First-principles data

Li<sub>2</sub>CdSiS<sub>4</sub> in I-42m, tetragonal by PET-MAD-S 1.6 (machine-learned potential) => volume of the unit cell 327.4 Å³, number of formula units Z 2, volume per atom 20.46 Å³
lithium iron niobium oxide LiFeNbO<sub>4</sub> in Imma, orthorhombic by PBE => volume of the unit cell (Z = 4) 322.6 Å³, volume per atom 11.52 Å³
ordered TiPdNiIn<sub>0.5</sub>Al<sub>0.5</sub> in P-4m2, tetragonal by HSE06 => volume of the unit cell (8 atoms) 116.0 Å³, volume per atom 14.50 Å³
silver zinc indium sulfide Ag<sub>2</sub>ZnIn<sub>2</sub>S<sub>5</sub> in C222<sub>1</sub>, orthorhombic by r2SCAN => volume of the unit cell 940.0 Å³, number of formula units Z 4
α-Sr2VO4 in I4/mmm by SevenNet-0 (machine-learned potential) => volume of the unit cell 191.4 Å³, number of atoms in the cell 14
cobalt palladium tin telluride CoPdSn<sub>2</sub>Te<sub>2</sub> in P2<sub>1</sub>/c, monoclinic by r2SCAN => volume of the unit cell (24 atoms) 531.4 Å³
ZnS<sub>2</sub>O<sub>7</sub> in P-1, triclinic by SevenNet-l3i5 (machine-learned potential) => volume of the unit cell (20 atoms) 281.9 Å³
CuInSnTeSe<sub>3</sub> in P1, triclinic by PET-OMat-S (machine-learned potential) => volume of the unit cell (Z = 1) 203.8 Å³, volume per atom 29.11 Å³
MoCrNi<sub>6</sub> intermetallic in Fmmm, orthorhombic by r2SCAN => volume of the unit cell (32 atoms) 361.9 Å³
tin silicide SnSi<sub>7</sub> in P3m1, trigonal by GFN1-xTB (tight binding) => volume of the unit cell 184.2 Å³, number of formula units Z 1, volume per atom 23.03 Å³
Cu2HgPbSe2Te2 in Fmm2 by PET-OMAD-S (machine-learned potential) => volume of the unit cell 882.5 Å³, number of formula units Z 4, volume per atom 27.58 Å³
ordered Sr<sub>0.5</sub>Ca<sub>0.5</sub>MnBiH in Pmma, orthorhombic by HSE06 => volume of the unit cell 353.1 Å³, number of atoms in the cell 16
NbNBr<sub>2</sub> in Imm2, orthorhombic by r2SCAN+rVV10 => volume of the unit cell 192.4 Å³, number of atoms in the cell 8
Ti3Mo in P4/nmm by r2SCAN => volume of the unit cell 133.3 Å³, number of atoms in the cell 8
rhenium oxide Re<sub>2</sub>O<sub>7</sub> in P2<sub>1</sub>2<sub>1</sub>2<sub>1</sub>, orthorhombic by HSEsol => volume of the unit cell (Z = 8) 1075 Å³, volume per atom 14.93 Å³
NaGeCl3 in R3c by PET-OMat-S (machine-learned potential) => volume of the unit cell (hexagonal axes, 30 atoms) 945.5 Å³
HgGeTe in Imm2, orthorhombic by r2SCAN+rVV10 => volume of the unit cell (12 atoms) 366.1 Å³
Bi<sub>2</sub>O<sub>2</sub>Se in I4/mmm, tetragonal by r2SCAN+D4 => volume of the unit cell (10 atoms) 184.5 Å³
lutetium bismuth oxide LuBiO<sub>3</sub> in R3c, rhombohedral by MACE-MPA-0 (machine-learned potential) => volume of the unit cell (hexagonal axes) 461.3 Å³, number of formula units Z 6
ordered LaSc<sub>1.5</sub>Ga<sub>0.5</sub>N<sub>3</sub> in Pm, monoclinic by PET-OMAD-S (machine-learned potential) => volume of the unit cell 155.9 Å³, number of atoms in the cell 12
gallium indium antimonide GaInSb<sub>2</sub> in P3m1, trigonal by SevenNet-0 (machine-learned potential) => volume of the unit cell 133.2 Å³, number of formula units Z 1
Ti<sub>2</sub>NbPt intermetallic in Fm-3m, cubic by r2SCAN+SOC => volume of the unit cell 253.6 Å³, number of atoms in the cell 16, volume per atom 15.85 Å³
Si<sub>3</sub>C in P3m1, trigonal by PBEsol => volume of the unit cell 174.6 Å³, number of atoms in the cell 12
neodymium aluminum germanide NdAlGe in I4<sub>1</sub>md, tetragonal by B3LYP => volume of the unit cell 274.8 Å³, number of atoms in the cell 12